When an Al–N defect pair (AlGa–NO) in monoclinic Ga2O3 is calculated with r2SCAN meta-GGA (remark: Al_Ga–N_O(+4) has rearranged away from the named sites; the host may rearrange around Al_Ga–N_O(+4)), the binding energy (positive if they attract) (Al_Ga(0) + N_O(+4) → Al_Ga–N_O(+4)) is -0.06 eV.

When CaPdAu4 (F-43m) is calculated with r2SCAN meta-GGA, the elastic constant (C11) is 152 GPa, the elastic constant (C12) is 96.8 GPa and the elastic constant (C44) is 47.7 GPa.

When a Zr-on-Hf substitution (ZrHf) in Hf2AsP (R-3m) (1 in 32) is calculated with HSE06 hybrid DFT, the substitution energy is -0.38 eV.

We ran DFT (PBEsol) on Sc substituting for Ti in A15 Ti3Ir (Pm-3n) (1 in 24) and found that its substitution energy is 0.70 eV.